First-principles data

KErSe2O8 (P-3) by DFT-r2SCAN → energy offset between the first and second valence bands 0.00 eV
SnTe2Se (Cmcm) by DFT-HSE06 → theoretical band gap 0.0 eV
La3SbO3 (C2/m) by DFT-r2SCAN → high-frequency dielectric constant 8.02, ionic contribution to the dielectric constant 19.2, index of refraction 2.83, n_max − n_min 0.608, reflectance in the transparent region below the gap 0.229, clamped-ion polarisability 26.0 Å³ per formula unit
Cr8P5 (Amm2) by DFT-r2SCAN → stiffness matrix element C44 61.0 GPa, stiffness matrix element C55 92.7 GPa, stiffness matrix element C66 70.7 GPa
Ge, migration of the chromium interstitial, +1 charge state, unpaired electrons: 5 by DFT-HSE06 → migration barrier in all three dimensions 0.46 eV
TcNaCsCl6 (P-31c) by r2SCAN+rVV10 → ⟨μ_spin(Tc)⟩ including induced moments 3 μB
Hf2Ir5Pt (Pbam) by DFT-r2SCAN → unscreened intraband plasma energy 4.71 eV, minimum Drude plasma frequency over polarization directions 4.28 eV, lowest volume plasmon energy E_p 14.02 eV, solar energy absorption of an opaque layer 43 %, daylight transmission at 10 nm thickness 24 %, bandwidth of hyperbolic dispersion 0.00 eV
In5RhLu (P4/mmm) by MACE-MPA-0 (machine-learned potential) (remark: without LO-TO splitting) → highest-frequency Γ mode without LO–TO splitting 168 1/cm
HgAg2I3Br (Cm) by r2SCAN+rVV10 → m_e*[010] 0.21 m0, effective electron mass at 13° to the [10−1] direction 0.28 m0, effective electron mass at 7° to the [101] direction 0.39 m0
InPdF5 (C2/c) by DFT-r2SCAN → maximum magnetic moment on an individual atom 1.40 μB, μ_0M 0.00 T, energy by which FM order is favored over the best competing order -25 meV per magnetic atom
cubic BaFeO3 (Pm-3m) by DFT-HSE06 → lowest q = 0 optical phonon frequency ν_opt (minus sign if imaginary) 137.2 1/cm
Ag2ZnSiSe2S2 (Pc) by DFT-r2SCAN → V/N 22 Å3/atom
Pt9PdY2 (P4/mmm) by DFT-r2SCAN → principal EFG component V_zz at the Y site -0.68 ×10²¹ V/m², (V_xx − V_yy)/V_zz at the Y site 0.00, principal EFG component V_zz at the Pd site -3.34 ×10²¹ V/m², (V_xx − V_yy)/V_zz at the Pd site 0.00, Pd quadrupolar coupling constant C_Q (absolute value) 53.2 MHz, maximum palladium nuclear quadrupole resonance (NQR) frequency 16.0 MHz
AgCaAs (P-62m) by DFT-r2SCAN (remark: without LO-TO splitting) → highest-frequency Γ mode without LO–TO splitting 238 1/cm
AlZn2Ca2 (Immm) by DFT-r2SCAN → theoretical density 3.460 g/cm³, mean nearest-neighbour distance 2.841 angstrom, a 4.416 angstrom, length of lattice vector b 5.473 angstrom, unit cell dimension c 9.449 angstrom, ⟨d⟩ from the Ca site to its 15 NNs 3.418 angstrom
Bi4As2S3 (Pnma) by r2SCAN+rVV10 → V/N 28 Å3/atom